Zn4S2SeTe (R3m); hybrid DFT (HSE06); unit cell volume (hexagonal axes): 549.5 Å³; number of formula units Z: 3; volume per atom: 22.90 Å³
HfZrTiS6 (P3m1); HSE06+D3(BJ); unit cell volume: 181.7 Å³; number of atoms in the cell: 9
SrAl2GeO6 (R-3); DFT (r2SCAN); unit cell volume (hexagonal axes, Z = 3): 367.8 Å³
CdPb3Se3Te (R3m); r2SCAN+SOC; unit cell volume (hexagonal axes): 787.6 Å³; number of atoms in the cell: 24
Ca4Fe4P4C3N (I4mm); hybrid DFT (HSE06); unit cell volume (32 atoms): 468.5 Å³
Mn3Sn (Pm-3m); DFT (PBEsol) (remark: not the ground state); unit cell volume: 53.44 Å³; number of formula units Z: 1
o-Fe7C3 (Pnma); BLYP; unit cell volume (Z = 4): 381.2 Å³
La4MgIn3 (R-3m); PET-OMat-S (machine-learned potential); unit cell volume (hexagonal axes, Z = 3): 747.2 Å³
Fe3CoAs8 (P2/m); DFT (r2SCAN); unit cell volume: 183.4 Å³; number of atoms in the cell: 12; volume per atom: 15.28 Å³
TaNb2WP4 (Pmm2); r2SCAN+SOC; unit cell volume (Z = 1): 123.8 Å³; volume per atom: 15.47 Å³
Li2TaNbSe6 (R3); DFT (PBEsol); unit cell volume (hexagonal axes): 642.3 Å³; number of atoms in the cell: 30
La2Pd4P3 (I-4m2); hybrid DFT (HSE06); unit cell volume (18 atoms): 336.9 Å³; volume per atom: 18.72 Å³
HfWN2 (P-6m2); DFT (PBEsol); unit cell volume: 86.50 Å³; number of atoms in the cell: 8
NiW3 (Fm-3m); EAM (force field); unit cell volume (16 atoms): 241.6 Å³
Ru2TaVO8 (Imm2); DFT (r2SCAN); unit cell volume: 253.1 Å³; number of atoms in the cell: 24; volume per atom: 10.55 Å³
β-cristobalite SiO2 (I-42d); DFT (PBEsol); unit cell volume: 184.0 Å³; number of atoms in the cell: 12
face-centered cubic Mo; DFT (PBEsol); unit cell volume: 62.34 Å³; number of atoms in the cell: 4
ZrSnPtS6 (P-31c); SCAN+rVV10; unit cell volume (Z = 2): 397.5 Å³
Sc3Al2N5 (I4/mmm); DFT (PBEsol); unit cell volume (20 atoms): 202.9 Å³; volume per atom: 10.14 Å³
Ca2CuFeO3S (P4/nmm); SevenNet-l3i5 (machine-learned potential); unit cell volume: 223.9 Å³; number of atoms in the cell: 16
Hf2Nb2In (I4/mmm); OFR2; unit cell volume (Z = 2): 197.9 Å³
Ta2V (I4/mmm); DFT (r2SCAN); unit cell volume: 99.03 Å³; number of atoms in the cell: 6
Ag4TiTe4 (I-42m); optB88-vdW; unit cell volume: 532.7 Å³; number of atoms in the cell: 18; volume per atom: 29.59 Å³
Pb3Si11 (I-4m2); DFT (PBEsol); unit cell volume (28 atoms): 657.6 Å³
NpB2C (R-3m); DFT (r2SCAN); unit cell volume (hexagonal axes, 36 atoms): 409.3 Å³
SrMg2Bi2 (P-3m1); DFT (PBE); unit cell volume (5 atoms): 164.8 Å³
Pb2SnTiO6 (P21/c); DFT (PBEsol); unit cell volume: 254.2 Å³; number of formula units Z: 2
Y2Ti3B2 (Pmmn); DFT (r2SCAN); unit cell volume: 1205 Å³; number of formula units Z: 10
Bi2Te2ICl (P3m1); r2SCAN+D3(BJ); unit cell volume: 429.4 Å³; number of formula units Z: 2; volume per atom: 35.78 Å³
Cd4S3Te (P3m1); Stillinger-Weber (force field); unit cell volume: 215.0 Å³; number of formula units Z: 1
CsLuSe2 (P63/mmc); rMS-RPBEl; unit cell volume: 260.0 Å³; number of formula units Z: 2
Na2Be3S4 (P-6m2); DFT (PBE); unit cell volume (9 atoms): 182.0 Å³; volume per atom: 20.22 Å³